{"compound": "Sn(100) bonded to rutile-structured SiO₂(110)", "method": "r2SCAN+rVV10", "interfacial distance [Å]": 2.27}
{"compound": "Co(0001) bonded to N-terminated Ta₂N(0001)", "method": "r2SCAN+rVV10", "interfacial distance [Å]": 1.36}
{"compound": "Ni(001) bonded to CaO(001)", "method": "r2SCAN+rVV10", "interfacial distance [Å]": 2.35}